Calculated properties

Q: What does r²SCAN give for Al5PAs4 (space group #8)?
A: The unit cell volume is 447.8 Å³, the number of atoms in the cell is 20 and the volume per atom is 22.39 Å³.

Q: What does PET-OMat-S (machine-learned potential) give for AlYAs2 (space group #123)?
A: The volume of the conventional unit cell (4 atoms) is 90.58 Å³ and the volume per atom is 22.65 Å³.

Q: What does HSE06+D3 give for PtTiZr2S8 (space group #10)?
A: The unit cell volume (12 atoms) is 253.7 Å³.

Q: What does GGA-PBEsol give for WTaN2 (space group #36)?
A: The unit-cell volume (16 atoms) is 165.8 Å³.

Q: What does GGA-PBEsol give for Mo4RuNb (space group #156)?
A: The volume of the unit cell is 92.09 Å³ and the number of atoms in the cell is 6.

Q: What does r2SCAN+rVV10 give for PuCdKCl6 (space group #163)?
A: The unit-cell volume is 545.6 Å³ and the number of formula units Z is 2.

Task: estimate the SevenNet-l3i5 (machine-learned potential) result for RuW2Ta (space group #12).
Answer: volume of the unit cell 128.8 Å³ and number of atoms in the cell 8

Task: estimate the ωB97X result for YbKBr3 (space group #221).
Answer: cell volume V 181.6 Å³, number of formula units Z 1 and volume per atom 36.32 Å³